Simulation summary

We ran PBEsol on MgHgZn₂S₄ in I4̄2m, No. 121 and found that its lowest optical phonon at the zone centre (negative if imaginary) is 52.45 cm⁻¹, its mean electronic relative permittivity is 6.221, its long-wavelength refractive index (mean over directions) is 2.494 and its birefringence (extraordinary less ordinary index) is 0.021.
When Zn2ZrN2 in P-3m1 (on the lattice of Mg2ZrN2) is calculated with PBEsol, the lowest optical phonon at the zone centre (negative if imaginary) is -36.21 cm⁻¹.
When Ba₂In in I4/mcm, No. 140 is calculated with HSE06, the lowest optical phonon at the zone centre (negative if imaginary) is -34.83 cm⁻¹.
When MnCo₃Te₂Se₂ in Cmm2, No. 35 is calculated with r2SCAN (remark: doubtful), the lowest optical phonon at the zone centre (negative if imaginary) is -70.91 cm⁻¹.
We ran PBEsol on ScHfP₂ in I4₁/amd, No. 141 and found that its lowest optical phonon at the zone centre (negative if imaginary) is 91.61 cm⁻¹, its resistivity from phonons at 300 K (in the basal plane) is 16.40 μΩ cm, its resistivity from phonons at 300 K (along c) is 21.17 μΩ cm, its electron-phonon coupling constant λ is 0.390 and its electrons' mean free path at 300 K is 7.711 nm.
When Na3InI2Cl4 in P-1 (+3% biaxial strain in the (001) plane, other dimensions held) is calculated with PET-OMAD-S+D3(BJ) (machine-learned potential), the lowest optical phonon at the zone centre (negative if imaginary) is 29.93 cm⁻¹.
When L12 Ni₃Sn in Pm3̄m, No. 221 (+3% biaxial strain in the (001) plane) is calculated with PET-MAD-S 1.6 (machine-learned potential), the lowest optical phonon at the zone centre (negative if imaginary) is 130.9 cm⁻¹.
When Pb₃ZnSe₄ in I4̄2m, No. 121 (on the lattice of Hg3ZnSe4) is calculated with r2SCAN, the lowest optical phonon at the zone centre (negative if imaginary) is -83.84 cm⁻¹.
We ran PBEsol on Ti₂PdSb₃ in P4̄m2, No. 115 and found that its lowest optical phonon at the zone centre (negative if imaginary) is 59.54 cm⁻¹.
When TiVN in P4/nmm is calculated with HISS, the lowest optical phonon at the zone centre (negative if imaginary) is 205.8 cm⁻¹.
We ran SevenNet-l3i5 (machine-learned potential) on Y₂InC in P6₃/mmc, No. 194 and found that its lowest optical phonon at the zone centre (negative if imaginary) is 48.00 cm⁻¹.
When Mg₂SSe in R3̄m, No. 166 (-0.5% biaxial strain in the (0001) plane) is calculated with PBEsol, the lowest optical phonon at the zone centre (negative if imaginary) is 138.2 cm⁻¹, the mean lattice thermal conductivity at 300 K is 6.106 W/(m K), the lattice thermal conductivity across the c axis at 300 K is 6.055 W/(m K), the lattice thermal conductivity along the c axis at 300 K is 6.207 W/(m K) and the mean lattice thermal conductivity at 300 K with a single isotope of each element is 6.296 W/(m K).
When HfTi₂GeO₈ in Pmmm, No. 47 is calculated with PBEsol, the lowest optical phonon at the zone centre (negative if imaginary) is -190.1 cm⁻¹.
When Mg₂V₃O₈ in P6₃mc, No. 186 is calculated with PBEsol (remark: doubtful: the cells may differ in a second way, such as a distortion that only some of them made, so their differences needn't come from the stated change), the lowest optical phonon at the zone centre (negative if imaginary) is 80.08 cm⁻¹.
When chalcostibite CuSbS2 in Pnma (-2.4% biaxial strain in the (001) plane) is calculated with r2SCAN, the lowest optical phonon at the zone centre (negative if imaginary) is 34.08 cm⁻¹.
When Au3InSnBi in R3 (+3.6% shear strain between [11-20] and [1-100]) is calculated with PBEsol, the lowest optical phonon at the zone centre (negative if imaginary) is 32.60 cm⁻¹.
We ran PBEsol on BaAu₂Sn₂ in I4/mmm, No. 139 (+3% shear strain between [110] and [001]) and found that its lowest optical phonon at the zone centre (negative if imaginary) is 44.91 cm⁻¹.
When NiSbO₂ in C222₁, No. 20 (+3% uniaxial strain along [100], other dimensions held) is calculated with PBEsol, the lowest optical phonon at the zone centre (negative if imaginary) is 47.89 cm⁻¹.
When CaZnGe in P4/nmm, No. 129 is calculated with PET-MAD-S 1.6 (machine-learned potential), the lowest optical phonon at the zone centre (negative if imaginary) is 80.67 cm⁻¹.
When BeCdZn2S4 in R3m is calculated with r2SCAN, the lowest optical phonon at the zone centre (negative if imaginary) is 41.95 cm⁻¹, the mean electronic relative permittivity is 5.365, the long-wavelength refractive index (mean over directions) is 2.316 and the birefringence (extraordinary less ordinary index) is 0.052.
We ran HSE06+D3(BJ) on Nb₂S in P4/nmm, No. 129 (+3% uniaxial strain along [110], other dimensions held) and found that its lowest optical phonon at the zone centre (negative if imaginary) is -76.44 cm⁻¹.
We ran r2SCAN on ZnTl₂Se₄ in P4̄2m, No. 111 and found that its lowest optical phonon at the zone centre (negative if imaginary) is 35.90 cm⁻¹, its mean lattice thermal conductivity at 300 K is 2.958 W/(m K), its lattice thermal conductivity across the c axis at 300 K is 3.041 W/(m K), its lattice thermal conductivity along the c axis at 300 K is 2.793 W/(m K) and its mean lattice thermal conductivity at 300 K with a single isotope of each element is 2.989 W/(m K).
When SrNiGaGe₂ in I4mm, No. 107 is calculated with PBEsol, the lowest optical phonon at the zone centre (negative if imaginary) is 89.56 cm⁻¹, the resistivity from phonons at 300 K (in the basal plane) is 18.59 μΩ cm, the resistivity from phonons at 300 K (along c) is 14.27 μΩ cm, the electron-phonon coupling constant λ is 0.281 and the electrons' mean free path at 300 K is 12.05 nm.
When MgZrTiO₅ in Cmc2₁, No. 36 (at 8 GPa) is calculated with PBEsol, the lowest optical phonon at the zone centre (negative if imaginary) is 99.87 cm⁻¹, the mean electronic relative permittivity is 4.513 and the long-wavelength refractive index (mean over directions) is 2.124.